Simulation summary

r2SCAN meta-GGA run on BiCuPdZr [F-43m] finished: ΔE_f = -0.2 eV/atom
r2SCAN meta-GGA run on La3YMg2Hf2O12 [P1] finished: ΔE_f = -3.6 eV/atom
r²SCAN+rVV10 run on Sn₄As₃ [R-3m] finished: ΔE_f = -0.1 eV/atom
PET-MAD-S 1.6 (machine-learned potential) run on SnSiGeN4 [Pm] finished: ΔE_f = -0.3 eV/atom
r²SCAN+rVV10 run on BiAuLi₂ [F-43m] finished: ΔE_f = -0.5 eV/atom
r²SCAN+rVV10 run on MgGe₁₄MoO₃₂ [Cmmm] finished: ΔE_f = -2.0 eV/atom
WC run on TiHf₂N₃ [P-3m1] (remark: doubtful: it includes the strain energy of another functional's geometry) finished: ΔE_f = -1.9 eV/atom
r²SCAN+rVV10 run on NaI (sodium iodide) [P6₃/mmc] finished: ΔE_f = -1.5 eV/atom; vs experimental value: NaI (Fm-3m): formation enthalpy -288 kJ/mol (298 K)
DFT (PBE) run on WO₃ (tungsten trioxide) [P6mm] finished: ΔE_f = -2.2 eV/atom; vs experimental value: WO3 (P21/c): formation enthalpy -201.45 kcal/mol (298 K, yellow form)
DFT (PBEsol) run on ScAuGe [P63mc] finished: ΔE_f = -0.8 eV/atom
r²SCAN+rVV10 run on Tl2SnTe2 [P1], no spin finished: ΔE_f = -0.3 eV/atom
r²SCAN+rVV10 run on FeVOF6 [P21] finished: ΔE_f = -2.8 eV/atom
r²SCAN+rVV10 run on RbFeTe2 [F222] finished: ΔE_f = -0.6 eV/atom
DFT (PBE) run on L21 InCu₂La, ISPIN = 1 finished: ΔE_f = -0.3 eV/atom
r²SCAN+U run on cubic quadruple perovskite Mn₇PrO₁₂ finished: ΔE_f = -2.3 eV/atom
r²SCAN+rVV10 run on TiBa₂RaS₅ [I4/mcm] finished: ΔE_f = -2.2 eV/atom